First-principles data

According to r2SCAN meta-GGA, MnNb3S6 in P6322, #182 has a unit cell volume (20 atoms) of 369.0 Å³.

At the r2SCAN meta-GGA level, HgNi3S2Sn in R-3m, #166 shows a unit cell volume (hexagonal axes) of 346.1 Å³ and a number of formula units Z of 3.

According to DFT (PBE), Cd2SnO4 in Pbam has a unit cell volume (14 atoms) of 186.3 Å³ and a volume per atom of 13.31 Å³.

According to r2SCAN meta-GGA, C6CsNb9Se6 in P-31m, #162 has a unit cell volume of 406.6 Å³ and a number of atoms in the cell of 22.